Simulation summary

## TmSr2SbO6 [P21/c, No. 14]
r²SCAN results
frequency of the strongest IR mode: 350 cm^-1
IR intensity of the most intense mode: 978 km/mol
summed IR intensity ΣI_IR: 7572 km/mol
maximum polar-mode LO frequency ωLO: 726 cm^-1

## Am2ThO6 [P-3m1, No. 164]
r²SCAN results
interband contribution to ε2 at 0.5 eV: 13
interband contribution to ε2 at 0.75 eV: 8.0
interband contribution to ε2 at 1 eV: 1.9
interband contribution to ε2 at 1.25 eV: 3.1
interband contribution to ε2 at 1.5 eV: 2.8
interband contribution to ε2 at 2 eV: 0.89

## KLaSiC4N8 [P21212, No. 18]
r²SCAN results
electron effective mass: 3.60 m0

## RuFe4Si5(112) [P4/mmm, No. 123], no spin
r²SCAN results
surface energy: 2.02 J m-2

## ordered Cs0.5Na0.5FeI4 [P-3, No. 147]
r2SCAN+U+rVV10 results
elastic stiffness constant C11: 21.6 GPa
elastic stiffness constant C12: 9.0 GPa
elastic stiffness constant C13: 7.2 GPa
elastic stiffness constant C33: 19.7 GPa
elastic stiffness constant C44: 5.9 GPa
elastic stiffness constant C14: 0.6 GPa

## Nd2Li2Si3(010) [Cmcm, No. 63], a half-occupied layer of Nd termination above 2 Si
r²SCAN results
work function φ: 2.20 eV

## PtHgCl5 [C2/c, No. 15]
r2SCAN+rVV10 results
DOS at EF with SOC: 0.08 per eV per atom

## PtRh2CoLa6 [R3, No. 146]
r²SCAN results
mean atomic volume: 29.3 Å³/atom

## Co11Er3B4 [P6/mmm, No. 191]
r²SCAN results
number of electrons in occupied 5d states per Er atom: 2.3
erbium 5d band centre (filled states only, Fermi level at zero): -2.92 eV
number of electrons in occupied 3d states per Co atom: 7.8
cobalt 3d band centre (filled states only, Fermi level at zero): -2.50 eV
number of electrons in occupied 2p states per B atom: 2.7
boron 2p band centre (filled states only, Fermi level at zero): -4.13 eV

## Sc2SiO5 [I41/amd, No. 141]
r²SCAN results
frequency of the strongest IR mode: 877 cm^-1
IR intensity of the most intense mode: 2675 km/mol
summed IR intensity ΣI_IR: 8949 km/mol
maximum polar-mode LO frequency ωLO: 1016 cm^-1

## AlBiO4 [Cmmm, No. 65]
r²SCAN results
number of electrons in occupied 6s states per Bi atom: 1.0
occupied Bi 6s band centre relative to the VBM: -9.49 eV
number of electrons in occupied 6p states per Bi atom: 1.1
occupied Bi 6p band centre relative to the VBM: -4.69 eV
number of electrons in occupied 3p states per Al atom: 0.7
occupied Al 3p band centre relative to the VBM: -3.83 eV

## K3CuC4N4 [R3c, No. 161]
HSE06 results
high-frequency dielectric constant: 2.40
refractive index n: 1.55
birefringence δ: 0.007
sub-bandgap reflectance: 0.046
electronic part of the polarisability (αel): 17.3 Å³ per formula unit
measured: refractive index 1.5215 (at 589 nm, 298 K)

## Al3AuZr12 [P4/mmm, No. 123]
r²SCAN results
L* value: 80
a* value: 0.00
CIELAB yellow-blue coordinate b*: 1
C* value in CIELAB color space: 1

## Pt5Rh6Ru [Immm, No. 71]
r²SCAN results
DOS at EF with SOC: 1.32 per eV per atom
cohesive energy including spin-orbit coupling: 5.31 eV/atom

## WLa2O6 [Pmn21, No. 31]
r²SCAN results
remark: signs depend on the cell's orientation
ionic contribution to the Pockels coefficient r13: -0.92 pm/V
ionic contribution to the Pockels coefficient r33: -0.69 pm/V
ionic contribution to the Pockels coefficient r51: 0.02 pm/V
ionic contribution to the Pockels coefficient r23: 0.27 pm/V
ionic contribution to the Pockels coefficient r42: 0.24 pm/V

## Al9O [P3m1, No. 156]
r2SCAN+rVV10 results
net magnetic moment μ: 0.00 μ_B/atom